Computed values

Formula, Symmetry, Method, Result
Zr2PbC MAX phase, -, DFT-r2SCAN, C11 233 GPa; C12 77.8 GPa; C13 69.9 GPa; C33 222 GPa; C44 73.4 GPa
Zr2NiAl3, P63/mmc, DFT-r2SCAN, C11 250 GPa; C12 62.5 GPa; C13 74.9 GPa; C33 243 GPa; C44 88.9 GPa
Sc3Pd7, C2/m, DFT-r2SCAN, C44 75.6 GPa; C55 45.0 GPa; C66 79.3 GPa; C15 8.1 GPa; C25 9.2 GPa; C35 -15.4 GPa
Sc3Fe2Si3, Cmcm, DFT-r2SCAN, C11 221 GPa; C12 76.9 GPa; C13 45.2 GPa; C22 194 GPa; C23 47.4 GPa; C33 233 GPa
BaAg5S4, P-1, r2SCAN+rVV10, C24 -0.5 GPa; C25 -8.7 GPa; C26 -16.4 GPa; C34 -0.2 GPa; C35 3.1 GPa; C36 -6.4 GPa
SrYRh4, F-43m, DFT-r2SCAN, C11 198 GPa; C12 115 GPa; C44 61.3 GPa
Gd2WO6, P212121, r2SCAN and HSE06, C44 58.0 GPa; C55 59.4 GPa; C66 66.8 GPa
BaBiO(AsO4), P-1, DFT-r2SCAN, C44 27.0 GPa; C55 28.6 GPa; C66 30.5 GPa; C14 2.0 GPa; C15 8.4 GPa; C16 -6.0 GPa
RhPdZn6, P4/mmm, DFT-r2SCAN, C11 164 GPa; C12 132 GPa; C13 126 GPa; C33 166 GPa; C44 71.6 GPa; C66 78.6 GPa
Ba3CoN3, P63/m, DFT-r2SCAN, C11 49.0 GPa; C12 11.6 GPa; C13 35.6 GPa; C33 99.8 GPa; C44 20.2 GPa
AuInS2, P63/mmc, DFT-r2SCAN, C11 80.3 GPa; C12 37.5 GPa; C13 55.0 GPa; C33 251 GPa; C44 5.5 GPa
Sr8PdCu2, C2/m, r2SCAN+rVV10, C11 29.3 GPa; C12 9.9 GPa; C13 7.9 GPa; C22 26.4 GPa; C23 9.6 GPa; C33 28.9 GPa
HfNiCuIn, P-3m1, DFT-r2SCAN, C11 237 GPa; C12 109 GPa; C13 90.3 GPa; C33 229 GPa; C44 61.8 GPa; C14 -15.3 GPa
Ba2SnGeSe5, Cmc21, r2SCAN+rVV10, C11 77.8 GPa; C12 31.0 GPa; C13 36.9 GPa; C22 46.0 GPa; C23 25.1 GPa; C33 42.9 GPa
Sc5SeS5, C2/m, DFT-r2SCAN, C44 40.7 GPa; C55 69.9 GPa; C66 42.1 GPa; C15 -16.1 GPa; C25 1.7 GPa; C35 21.3 GPa
Sr2LaAl2O7, I4/mmm, DFT-r2SCAN, C11 245 GPa; C12 107 GPa; C13 108 GPa; C33 256 GPa; C44 69.7 GPa; C66 100 GPa
MgRuGa, Cmcm, DFT-r2SCAN, C44 45.8 GPa; C55 61.9 GPa; C66 68.5 GPa
LaTiSbO6, P-31c, DFT-r2SCAN, C11 267 GPa; C12 132 GPa; C13 95.7 GPa; C33 171 GPa; C44 56.6 GPa; C15 25.3 GPa
GeVSe3, P21/m, r2SCAN+rVV10, C11 141 GPa; C12 24.9 GPa; C13 15.1 GPa; C22 127 GPa; C23 13.0 GPa; C33 43.0 GPa
mercuric sulfate (HgSO4), Pmn21, DFT-r2SCAN, C44 23.2 GPa; C55 15.2 GPa; C66 15.2 GPa
LiCuO2, C2/m, DFT-r2SCAN, C46 4.3 GPa
Y4GeSi3, Pmm2, DFT-r2SCAN, C44 61.7 GPa; C55 49.4 GPa; C66 103 GPa
Ti8Sn2C3N3, P-3m1, DFT-r2SCAN, C11 389 GPa; C12 110 GPa; C13 106 GPa; C33 357 GPa; C44 130 GPa; C14 0.1 GPa
TbMnB4, Pbam, DFT-r2SCAN, C11 504 GPa; C12 59.5 GPa; C13 73.3 GPa; C22 497 GPa; C23 70.7 GPa; C33 337 GPa